First-principles data

Task: estimate the r²SCAN with HSE06's shift result for amorphous 69.5ZnO·23.5SnO2·7Al2O3 (remark: a learned potential made the glass).
Answer: optical constant n at 633 nm 1.992

Q: What does r²SCAN with HSE06's shift give for a-Si26B31N13H30 (density 1.733 g/cm³) (remark: a learned potential made the glass; this method failed a lab check: refractive index)?
A: The optical constant n at 633 nm is 2.643.